Simulation summary

r2SCAN gives BaLaF$_5$ in C2/c a conduction-band effective mass at 4° from the c axis of 18 m0.
r2SCAN+rVV10 predicts that PdBrCl in P2$_1$/c has a bromine electric field gradient (V$_{zz}$) of -42.7 ×10²¹ V/m², a η of the EFG at Br of 0.26, a Br NQCC (absolute value) of 319 MHz, a frequency of the uppermost Br NQR line of 161 MHz, a chlorine electric field gradient (V$_{zz}$) of -19.0 ×10²¹ V/m² and a η of the EFG at Cl of 0.55.
r2SCAN + spin-orbit coupling predicts that Rb2Cd2PdCl8 in C2/m has a spin-orbit-induced spin splitting in the valence band of 0.00 meV, a linear spin-splitting coefficient for holes of 0.00 eV Å, a SOC-induced conduction-band spin splitting of 0.00 meV and a conduction-band spin-splitting coefficient α of 0.00 eV Å.
r2SCAN gives CuGe$_2$SiAs$_4$ in Fmm2 a nearest-neighbour bond length d(Cu–As) of 2.36 Å, a nearest-neighbour bond length d(Si–As) of 2.37 Å and a nearest-neighbour bond length d(Ge–As) of 2.48 Å.